First-principles data

formula, space group, system, functional, remark, result
gallium aluminum telluride (GaAl3Te6), "Pm, monoclinic", "gap: HSE06, wavelength: 589, thickness: 500", "r2SCAN with independent particles and HSE06's gap, where absorption reaches 1 per μm", "by direct transitions alone, 0.32 eV above the indirect gap", photon energy at which the absorption coefficient reaches 1 μm⁻¹ 1.64 eV
Y5Si3N9, "Cmce, orthorhombic", -, "r2SCAN with independent particles and HSE06's gap, where absorption reaches 1 per μm", 0.46 eV above the gap, photon energy at which the absorption coefficient reaches 1 μm⁻¹ 3.47 eV
CrLaOSe2, "Pnma, orthorhombic", -, "an independent-particle absorption spectrum (r2SCAN, shifted to HSE06's gap)", "by direct transitions alone, 0.48 eV above the indirect gap", photon energy at which the absorption coefficient reaches 1 μm⁻¹ 1.76 eV
calcium tin telluride (CaSn4Te5), "R-3m, rhombohedral", -, "r2SCAN+rVV10 with independent particles and HSE06's gap, where absorption reaches 1 per μm", -, photon energy at which the absorption coefficient reaches 1 μm⁻¹ 0.76 eV
manganese niobium oxide (Mn3NbO8), "P1, triclinic", "gap: HSE06, wavelength: 163, thickness: 500", "r2SCAN with independent particles and HSE06's gap, where absorption reaches 1 per μm", "by direct transitions alone, 0.45 eV above the indirect gap", photon energy at which the absorption coefficient reaches 1 μm⁻¹ 2.61 eV
Sn12PoS23, "R3, rhombohedral", "gap: HSE06, wavelength: 589, thickness: 500", "r2SCAN with independent particles and HSE06's gap, where absorption reaches 1 per μm", "by direct transitions alone, 0.15 eV above the indirect gap", photon energy at which the absorption coefficient reaches 1 μm⁻¹ 1.92 eV
strontium vanadium oxide (SrV3O9), "C222_1, orthorhombic", -, "an independent-particle absorption spectrum (r2SCAN, shifted to HSE06's gap)", -, photon energy at which the absorption coefficient reaches 1 μm⁻¹ 1.61 eV; static birefringence Δn (IPA) 0.717; polarization anisotropy of the absorption onset 0.17 eV; zero-frequency IPA refractive index n(0) 2.19; ion-clamped dielectric constant within the independent-particle approximation (IPA) 4.80; photovoltaic efficiency limit for an absorber thickness of 50 nm 15.7 %